DFT results

Formula & Space group & Method & Plasma energy [eV] & Fermi velocity v$_F$ (rms) [×10⁵ m/s] & Product of resistivity and mean free path [×10⁻¹⁶ Ω m²] & Minimum plasma energy ħω_p [eV] & Largest intraband plasma frequency [eV] & Product of resistivity and electron mean free path along the most favourable axis [×10⁻¹⁶ Ω m²] \\
\hline
Cr2CoPt8 & C2/m & r²SCAN & 2.43 & 1.90 & 17.7 & 2.22 & 2.57 & 15.2 \\
AgNiSr$_3$ & C2/m & r²SCAN & 2.43 & 3.30 & 31.2 & 2.05 & 2.99 & 23.0 \\
In$_3$Cu$_2$PtSc$_3$ & P$\bar{6}$2m & r²SCAN & 3.40 & 4.09 & 18.0 & 2.31 & 4.91 & 8.95 \\
InPtTm & P$\bar{6}$2m & r²SCAN & 3.98 & 4.19 & 15.5 & 3.19 & 5.22 & 9.24 \\